[DFT-PBE] rhombohedral AlGaSb2 in R3m, #160: unit-cell volume (hexagonal axes) = 361.6 Å³, number of formula units Z = 3
[DFT-HSE06] hexagonal Be2ZnN2 in P6_3mc, #186: unit-cell volume = 81.60 Å³, number of atoms in the cell = 10, volume per atom = 8.160 Å³